Simulation summary

Within r²SCAN+rVV10, Ho3ScO6 (holmium scandium oxide) (R-3) (remark: 4f moments left out) is found to have a total magnetic moment of 0.00 μB per formula unit. double perovskite LiLa2NbO6 was studied in HSE06 hybrid DFT, where its total spin moment per formula unit equals 0.00 μB. Within DFT (PBE), Ca4Mn5Ge6 (calcium manganese germanide) (Cmc2_1) (remark: another spin order may be lower) is found to have a net moment of 2.76 μB/formula unit. Ga12SbP11 (Cm) was studied in r²SCAN+rVV10, where its total magnetic moment equals 0.00 μB/formula unit. Within r2SCAN meta-GGA, SrAgBi intermetallic (P4/nmm) is found to have a magnetic moment of 0.00 μB per formula unit. YMnFeSi2 (yttrium manganese iron silicide) (I-4m2) was studied in HSE06 hybrid DFT (remark: other calculations of this phase find no net moment), where its magnetic moment per formula unit equals 6.60 μB. Within r²SCAN+rVV10, V14Mo14O76Te (R3) is found to have a total magnetic moment of 0.00 μB per formula unit. Within DFT (PBEsol), Co4Ag intermetallic (R-3m) (remark: another spin order may be lower) is found to have a net magnetisation of 6.64 μB per formula unit. Mo2VC (molybdenum vanadium carbide) (P6_3/mmc) was studied in r2SCAN meta-GGA (remark: another spin order may be lower), where its magnetic moment equals 0.82 μB/formula unit. NaCrSnS4 (Pm) was studied in r2SCAN meta-GGA, where its net moment per formula unit equals 0.00 μB. GeV4Te4S4 (F-43m) was studied in r2SCAN meta-GGA, where its magnetic moment equals 0.00 μB per formula unit. Na3VF8 (sodium vanadium fluoride) (Cmcm) was studied in PBE+U, where its magnetic moment equals 0.00 μB per formula unit. Mg3ZnO4 (magnesium zinc oxide) (C2/m) was studied in HSE06 hybrid DFT, where its total spin moment equals 0.00 μB per formula unit. Within r2SCAN meta-GGA, TaMo7 intermetallic (Immm) is found to have a magnetic moment per formula unit of 0.00 μB. NiPt intermetallic (C2/m) was studied in r2SCAN meta-GGA, where its magnetic moment per formula unit equals 1.29 μB. Sr3RuO5 (strontium ruthenium oxide) (P4/mbm) was studied in r2SCAN meta-GGA (remark: the magnetic order is undecided), where its magnetic moment per formula unit equals 2.00 μB. cebaite-(Ce) (Ba3Ce2(CO3)5F2) was studied in r²SCAN+U, where its magnetic moment equals 2.00 μB/formula unit. cordylite (NaBaCe2(CO3)4F) was studied in r²SCAN+U (remark: the magnetic order is undecided), where its total magnetic moment equals 2.00 μB/formula unit. Li3YScSi3 (lithium yttrium scandium silicide) (P4/nmm) was studied in DFT (PBE), where its total spin moment equals 0.00 μB/formula unit. Within r²SCAN+rVV10, CoO(OH) (R3m) is found to have a magnetic moment per formula unit of 0.00 μB. Within r²SCAN+rVV10, K2HgBr4 (potassium tetrabromomercurate) (P2_1) is found to have a magnetic moment of 0.00 μB per formula unit. Within DFT (PBE), TlCoSb (thallium cobalt antimonide) (Pna2_1) is found to have a magnetic moment of 0.00 μB/formula unit. Within r2SCAN meta-GGA, Pb5HfMn4O15 (lead hafnium manganese oxide) (Cmm2) (remark: another spin order may be lower) is found to have a M_tot per f.u. of 12.10 μB. Within PBE+U, EuPt2Sn3 intermetallic (Cmcm) (remark: another spin order may be lower) is found to have a total spin moment of 7.10 μB/formula unit. UCu2Ge2 (uranium copper germanide) (I4/mmm) was studied in PBEsol+SOC (remark: other calculations of this phase find no net moment), where its net magnetic moment equals 2.16 μB per formula unit. Within r²SCAN+U, Sr8CuW3O18 (strontium copper tungsten oxide) (P-1) is found to have a total spin moment of 1.00 μB per formula unit. Within HSE06 hybrid DFT, La3TiO6 (Pm) (remark: another spin order may be lower) is found to have a total spin moment per formula unit of 1.0 μB. SrCaMn2O6 (P21/m) was studied in r²SCAN+U, where its magnetic moment equals 0.00 μB per formula unit. Lu2Mg3Co2 intermetallic (Cmmm) was studied in r2SCAN meta-GGA, where its total magnetic moment equals 0.00 μB/formula unit. Mo2CrN (molybdenum chromium nitride) (P6_3/mmc) was studied in optPBE-vdW (remark: another spin order may be lower), where its net magnetic moment equals 2.34 μB per formula unit. PdSi3 (palladium silicide) (P6_3/mmc) was studied in r2SCAN meta-GGA, where its net moment per formula unit equals 0.00 μB. Within PBEsol+SOC, WVS3Te (P3m1) (remark: another spin order may be lower) is found to have a total spin moment per formula unit of 0.66 μB.